Simulation summary

compound  symmetry  method  remark  result
yttrium scandium aluminum nitride (YSc$_2$Al$_2$N$_5$)  #139  r²SCAN  -  unit cell volume 222.9 Å³; number of atoms in the cell 20; volume per atom 11.15 Å³
N$_2$OTi$_2$Zr  #107  GGA-PBEsol  -  unit cell volume (12 atoms) 123.8 Å³
LiClO$_4$ (lithium perchlorate)  #215  GGA-PBE  -  volume of the unit cell 72.06 Å³; number of atoms in the cell 6
Ti3CrC4  R-3m  r²SCAN  -  unit-cell volume (hexagonal axes, 24 atoms) 234.2 Å³
intermetallic RhPtZnGa  #47  GGA-PBEsol  -  unit cell volume 54.92 Å³; number of formula units Z 1
Zn5S4Te  I-4m2  GGA-PBEsol  -  unit-cell volume 416.4 Å³; number of atoms in the cell 20; volume per atom 20.82 Å³
intermetallic Zr$_2$Ni$_3$Cu$_3$  #155  MACE-MPA-0 (machine-learned potential)  -  volume of the conventional unit cell (hexagonal axes, Z = 3) 339.9 Å³; volume per atom 14.16 Å³
Cr$_2$La$_2$O$_3$Te$_2$  #139  PET-OMat-S (machine-learned potential)  not the ground state  unit cell volume 371.4 Å³; number of atoms in the cell 18; volume per atom 20.64 Å³